crystal & space group & theory & remark & total magnetic moment per atom [μB/atom] \\
\hline
B3SeS4 & P21/m & HSE06+D3 & - & 0.0 \\
sodium hexafluorophosphate & P21/c & DFT (r2SCAN) & - & 0.0 \\
Mn2SnCl6 & Pnnm & r²SCAN+U & - & 0.0 \\
Ti5O8 & C2/m & DFT (r2SCAN) & - & 0.0 \\
LiNaS & P4/nmm & vdW-DF3-opt2 & - & 0.0 \\
NaPH2S4 & P21 & DFT (r2SCAN) & - & 0.0 \\
AgLiTe2F10 & P-1 & HSE06+D3 & - & 0.0 \\
B82-AlZr2 & P63/mmc & DFT (r2SCAN) & - & 0.0 \\
RhCo2LiO6 & R3 & DFT (r2SCAN) & - & 0.2 \\
CrNiRh & P4mm & DFT (r2SCAN) & - & 0.0 \\
AlCuPN3 & C2221 & HSEsol & - & 0.0 \\
EuAg2RbTe4 & P4mm & r²SCAN+rVV10 & the magnetic order is undecided & 0.9 \\
FeCoCs3O5 & Pc & r²SCAN+rVV10 & - & 0.0 \\
Ga2BAs3O12 & C2 & hybrid DFT (HSE06) & - & 0.0 \\
NiHfBC & P4/nmm & DFT (r2SCAN) & - & 0.0 \\
W4TaSb4 & I4/m & DFT (r2SCAN) & - & 0.0 \\